DFT results

MgAg2Sc (Fm-3m, cubic) by DFT (PBE) -> unit cell volume (16 atoms) 309.4 Å³
ZnGaAlO4 (Imma, orthorhombic) by PET-OMat-S+D3(BJ) (machine-learned potential) -> conventional cell volume 282.6 Å³, number of formula units Z 4, volume per atom 10.09 Å³
Sr2CaPBi (P4/mmm, tetragonal) by TM -> volume of the conventional unit cell 176.7 Å³, number of atoms in the cell 5, volume per atom 35.34 Å³
HfZr2TiN4 (Pmmm) by DFT (PBEsol) -> unit cell volume 89.26 Å³, number of atoms in the cell 8
ZrTiSi2 (Pmn21) by DFT (PBE) -> cell volume V 130.8 Å³, number of formula units Z 2
Sn2Se3 (R-3m) by r2SCAN+rVV10 -> unit cell volume (hexagonal axes, 15 atoms) 390.0 Å³
Mo2STe3 (Pmn21) by r2SCAN+rVV10 -> unit cell volume 286.4 Å³, number of formula units Z 2
Mg3CdF8 (Cmmm) by DFT (PBEsol) -> unit cell volume (24 atoms) 287.3 Å³
Rb2RuBr6 (Fm-3m, cubic) by r2SCAN+rVV10 -> unit cell volume 1102 Å³, number of atoms in the cell 36
Cs3Bi3Te2SSe3 (Cm) by DFT (r2SCAN) -> unit cell volume 867.7 Å³, number of atoms in the cell 24, volume per atom 36.15 Å³
CoGeTe4 (P-3m1, trigonal) by r2SCAN+D4 -> cell volume V (6 atoms) 151.7 Å³
simple cubic Se by DFT (r2SCAN) -> volume of the unit cell 22.18 Å³, number of atoms in the cell 1